{"compound": "β-zirconium", "method": "r2SCAN+SOC", "cell volume V (2 atoms) [Å³]": 45.93}
{"compound": "RbNaTeBr6", "space_group": "P312", "method": "PBEsol", "volume of the unit cell (9 atoms) [Å³]": 344.2}
{"compound": "NaLi2AlF6", "space_group": "Pna21", "method": "r²SCAN", "unit cell volume (Z = 4) [Å³]": 417.2, "volume per atom [Å³]": 10.43}
{"compound": "Si3C5", "space_group": "P-43m", "method": "PBEsol", "cell volume (Z = 1) [Å³]": 73.20}